First-principles data

| crystal | symmetry | theory | coherence fraction κC/κL at 300 K (r2SCAN+U, BTE) [%] | average frequency-normalised phonon broadening at 300 K from r2SCAN+U Boltzmann transport calculations [%] |
|---|---|---|---|---|
| CuHg3O4 | P21/c | Boltzmann equation in r2SCAN+U | 9.00 | 2.30 |
| Li4Co3Ti3Nb2O16 | Cm | Boltzmann equation in r2SCAN+U | 23.00 | 3.90 |